antifluorite lithium selenide
functional: r2SCAN meta-GGA
cell volume: 214.9 Å³
number of atoms in the cell: 12

FeTe in I-4m2
functional: r2SCAN+rVV10
volume of the unit cell: 110.2 Å³
number of atoms in the cell: 4
volume per atom: 27.56 Å³

lutetium(III) telluride (Lu$_2$Te$_3$) in #148
functional: r2SCAN meta-GGA
conventional cell volume (hexagonal axes): 1018 Å³
number of formula units Z: 6
volume per atom: 33.92 Å³

Ni$_2$Pd$_9$AgTe$_2$ in #123
functional: r2SCAN meta-GGA
volume of the conventional unit cell: 231.6 Å³
number of atoms in the cell: 14

Y3ScIn in Cmcm
functional: r2SCAN meta-GGA
volume of the unit cell: 570.6 Å³
number of atoms in the cell: 20

Hf$_{11}$Ti$_{35}$BeAl in #6
functional: r2SCAN meta-GGA
unit-cell volume (Z = 1): 877.0 Å³

In in R-3m
functional: HSE06 hybrid DFT
cell volume (hexagonal axes): 240.9 Å³
number of atoms in the cell: 9

AgNiP in #187
functional: r2SCAN meta-GGA
unit cell volume (Z = 1): 44.80 Å³
volume per atom: 14.93 Å³

Zr$_5$Ti$_4$N$_{10}$ in #36
functional: r2SCAN meta-GGA
unit cell volume: 873.2 Å³
number of formula units Z: 4
volume per atom: 11.49 Å³

Cs$_2$PbZn$_2$O$_4$ in #12
functional: MACE-MPA-0+D3(BJ) (machine-learned potential)
unit cell volume (18 atoms): 351.3 Å³

InAlP$_2$ in #115
functional: DFT (PBEsol)
unit cell volume: 90.98 Å³
number of atoms in the cell: 4
volume per atom: 22.74 Å³

RbTlPb$_2$F$_6$ in #38
functional: r2SCAN meta-GGA
cell volume V (Z = 2): 413.4 Å³
volume per atom: 20.67 Å³

MoMnP in P-62m
functional: r2SCAN meta-GGA
unit cell volume (Z = 3): 114.9 Å³
volume per atom: 12.77 Å³

CrMnAl$_2$ in #123
functional: DFT (PBEsol)
cell volume V (Z = 1): 51.62 Å³

MoCu3 in Pmmn
functional: DFT (PBEsol)
unit-cell volume (Z = 2): 99.24 Å³

PdPtGe$_2$ in #26
functional: MACE-MPA-0 (machine-learned potential)
unit-cell volume: 133.1 Å³
number of atoms in the cell: 8

RuNi3CuAl5 in P4mm
functional: DFT (PBEsol)
unit cell volume (10 atoms): 123.0 Å³

Ni$_2$InGaO$_5$ in #55
functional: r2SCAN+U
unit cell volume (36 atoms): 362.5 Å³

LiCu2Ge in Fm-3m
functional: DFT-LDA
volume of the conventional unit cell (16 atoms): 190.0 Å³
volume per atom: 11.88 Å³

Ga$_3$Al$_3$P$_4$As$_2$ in #25
functional: DFT (PBEsol)
unit cell volume (Z = 1): 256.2 Å³

KInO$_2$ in #194
functional: HSE06 hybrid DFT
unit cell volume (8 atoms): 115.8 Å³

Y$_2$Sc$_2$SeS$_3$ in #6
functional: DFT (PBEsol)
unit cell volume (8 atoms): 156.7 Å³
volume per atom: 19.59 Å³

C$_{14}$H$_{17}$N$_3$O$_4$ in #2
functional: r2SCAN+rVV10
unit cell volume: 644.5 Å³
number of atoms in the cell: 76

WRu$_2$Ni in #123
functional: PET-OMat-S (machine-learned potential)
volume of the unit cell: 54.29 Å³
number of atoms in the cell: 4

Ca$_2$HgO$_2$Cl$_2$ in #12
functional: MACE-MPA-0+D3(BJ) (machine-learned potential)
volume of the unit cell: 290.4 Å³
number of atoms in the cell: 14

niobium mononitride (NbN) in #186
functional: DFT-LDA
cell volume V: 50.70 Å³
number of formula units Z: 2
volume per atom: 12.67 Å³

RhPt2Ni2Al5 in P4/mmm
functional: DFT (PBEsol)
volume of the conventional unit cell (10 atoms): 130.7 Å³

InGeCrF6 in P3
functional: DFT-LDA
cell volume (9 atoms): 135.4 Å³
volume per atom: 15.04 Å³

orthorhombic SRO
functional: DFT (PBEsol)
cell volume (Z = 4): 237.2 Å³

Sr3ZnSn3 in C2/m
functional: r2SCAN meta-GGA
conventional cell volume (28 atoms): 874.2 Å³
volume per atom: 31.22 Å³

PtAg$_2$Ir$_3$ in #99
functional: PET-OMat-S (machine-learned potential)
cell volume (6 atoms): 93.90 Å³

Ba$_3$ZrTi$_2$O$_9$ in #99
functional: DFT (PBEsol)
unit cell volume: 201.0 Å³
number of atoms in the cell: 15
volume per atom: 13.40 Å³